First-principles data

DFT-r2SCAN run on V4SiC2P [P-6m2] finished: modulus of rigidity (G) = 130 GPa, Young's modulus = 327 GPa, Poisson ratio = 0.26, mass density = 5.35 g cm⁻³, modulus of hydrostatic compression = 224 GPa, universal anisotropy index A^U = 0.88
r²SCAN+U run on MnFeSbO6 [P42nm] finished: modulus of rigidity (G) = 113 GPa, Young's modulus = 288 GPa, Poisson ratio = 0.28, mass density = 5.79 g cm⁻³, modulus of hydrostatic compression = 216 GPa, universal anisotropy index A^U = 1.4
DFT-r2SCAN run on Y6Cu2In [Immm] finished: modulus of rigidity (G) = 25 GPa, Young's modulus = 66 GPa
DFT-PBEsol run on Bi4Ti9O18 [P-1] finished: modulus of rigidity (G) = 20 GPa, Young's modulus = 50 GPa
r²SCAN+rVV10 run on CsBiCl14 [P1] finished: modulus of rigidity (G) = 2.4 GPa, Young's modulus = 6.7 GPa, Poisson ratio = 0.37, mass density = 2.60 g cm⁻³, modulus of hydrostatic compression = 7.9 GPa, universal anisotropy index A^U = 1.9
DFT-r2SCAN run on Mg4TeSe2S [P-4m2] finished: modulus of rigidity (G) = 17 GPa, Young's modulus = 45 GPa
r²SCAN+U run on spinel nickel germanate finished: modulus of rigidity (G) = 91 GPa, Young's modulus = 239 GPa
r²SCAN+rVV10 run on La6Al2ON [Fm-3m] finished: modulus of rigidity (G) = 44.5 GPa, Young's modulus = 111 GPa, Poisson ratio = 0.24, mass density = 5.92 g cm⁻³, modulus of hydrostatic compression = 71.4 GPa, universal anisotropy index A^U = 0.06